| compound | space group | theory | result |
|---|---|---|---|
| ordered Ba0.5Sr0.5TiO3 | P4/mmm, No. 123 | PET-OMAD-S (machine-learned potential) | unit cell volume 121.7 Å³; number of atoms in the cell 10 |
| CaAgAuIn | F-43m | r2SCAN+D3(BJ)-ATM | unit cell volume 334.9 Å³; number of formula units Z 4 |
| Ba1 Ca1 Sn1 | Pnma, No. 62 | r2SCAN | unit cell volume (12 atoms) 457.8 Å³ |
| titanium monosulfide (TiS) | P-62m, No. 189 | LDA | unit cell volume 95.60 Å³; number of atoms in the cell 6 |
| As1 S2 Sb3 Se4 | Cm, No. 8 | HSE06+D3(BJ) | unit cell volume 474.8 Å³; number of formula units Z 2 |
| Li1 Sc1 Te2 | P-3m1, No. 164 | MACE-MPA-0 (machine-learned potential) | unit cell volume 103.9 Å³; number of formula units Z 1 |
| Al1 Pt1 Y4 Zn2 | R-3m, No. 166 | r2SCAN | unit cell volume (hexagonal axes) 536.7 Å³; number of atoms in the cell 24; volume per atom 22.36 Å³ |
| Fe2P2O7 | C2/m | PBEsol | unit cell volume (Z = 2) 239.4 Å³ |
| IrTe2 | P-3m1 | r2SCAN+rVV10 | unit cell volume (3 atoms) 73.23 Å³ |
| magnesium tetraboride (MgB4) | Pnma, No. 62 | BEEF-vdW | unit cell volume 179.4 Å³; number of formula units Z 4 |
| Mn1 O4 W1 | Cmmm, No. 65 | PBEsol | unit cell volume 128.3 Å³; number of atoms in the cell 12 |
| Cd1 K2 Si1 Te4 | Fmm2, No. 42 | r2SCAN+rVV10 | unit cell volume (96 atoms) 3094 Å³ |
| C1 Ge7 | Cm, No. 8 | GFN1-xTB (tight binding) | unit cell volume (16 atoms) 340.8 Å³ |
| Mg4TiSiO8 | P3m1 | PET-OMat-S (machine-learned potential) | unit cell volume (14 atoms) 157.5 Å³ |
| Ge1 Hf1 Pt1 | Pnma, No. 62 | PBEsol | unit cell volume (12 atoms) 198.2 Å³ |
| TaMo6 | R-3m | r2SCAN+SOC | unit cell volume (hexagonal axes) 334.4 Å³; number of atoms in the cell 21 |
| CuSnSb2 | Cmmm | HISS | unit cell volume 191.6 Å³; number of formula units Z 2; volume per atom 23.95 Å³ |
| L10 PdAu | P4/mmm, No. 123 | PET-OMAD-S (machine-learned potential) | unit cell volume 31.36 Å³; number of formula units Z 1 |
| ordered Cd0.5Hg0.5S0.25Te0.75 | Cm, No. 8 | r2SCAN | unit cell volume 524.8 Å³; number of atoms in the cell 16 |
| P4 Ru6 U1 | P-6m2, No. 187 | r2SCAN | unit cell volume 153.7 Å³; number of atoms in the cell 11 |
| B1 Ru2 Y1 Zn2 | P4/mmm, No. 123 | r2SCAN | unit cell volume 92.40 Å³; number of atoms in the cell 6 |
| Al4 Ba2 Si3 Sn1 | P-4m2, No. 115 | PBEsol | unit cell volume 226.2 Å³; number of formula units Z 1 |
| Al1 Cu1 Ti1 | I4mm, No. 107 | RPBE | unit cell volume 90.03 Å³; number of atoms in the cell 6 |
| Cu2 Li1 Si1 | Fm-3m, No. 225 | MACE-MPA-0 (machine-learned potential) | unit cell volume (Z = 4) 191.0 Å³ |